Computed values

r2SCAN+rVV10 run on LiLa5Te8 [I-4, tetragonal] finished: cell volume = 894.6 Å³, number of formula units Z = 2
DFT-HSE06 run on Sr3I6Br2 [C2/m, monoclinic] finished: volume of the conventional unit cell = 1408 Å³, number of formula units Z = 2